Computed values

1. Pt4SSe7 in P3m1, trigonal, neutral selenium vacancy (site 4 of 7), 36-atom cell, from the pure elements: MACE-MPA-0 (machine-learned potential) (remark: doubtful: it includes the strain energy of another functional's geometry) defect formation energy 1.4 eV
2. LaAgOSe in P4/nmm, tetragonal, neutral silver vacancy, 32-atom cell, from the pure elements: r2SCAN defect formation energy 0.7 eV
3. Ag2PO4 in I4/mmm, tetragonal, neutral oxygen vacancy, 28-atom cell, from the pure elements: r2SCAN defect formation energy 2.2 eV
4. Zr3W3Al2C4 in P3m1, trigonal, neutral tungsten on the zirconium site (site 3 of 3), 48-atom cell, from the pure elements: HSE06 (remark: doubtful: it includes the strain energy of another functional's geometry) defect formation energy 3.0 eV
5. BaSrGa4O8 in P-31m, trigonal, neutral lithium interstitial defect, 42-atom cell, from the pure elements: r2SCAN defect formation energy 0.8 eV
6. Al4GeSiO10 in Amm2, orthorhombic, neutral oxygen vacancy (site 5 of 6), 48-atom cell, from the pure elements: r2SCAN defect formation energy 5.2 eV
7. Ba2AgGa4Ge3 in P-4m2, neutral Ga-on-Ge antisite (5-fold site), 30-atom cell, from the pure elements: optB88-vdW (remark: doubtful: it includes the strain energy of another functional's geometry) defect formation energy -0.2 eV
8. LaPdGa5 in P4/mmm, tetragonal, neutral palladium vacancy, 28-atom cell, from the pure elements: HSE06 (remark: doubtful: it includes the strain energy of another functional's geometry) defect formation energy 2.9 eV
9. Y5Bi4S in I4/m, tetragonal, neutral sulfur on the bismuth site, 30-atom cell, from the pure elements: PBEsol defect formation energy -1.8 eV
10. Hf2Pt9Bi in P4/mmm, tetragonal, neutral platinum on the hafnium site, 24-atom cell, from the pure elements: PBEsol defect formation energy 4.3 eV